When corundum-type Nb2Mg4O9 is calculated with DFT (r2SCAN), the average screening-induced shift of the oxygen 1s level is 1.79 eV.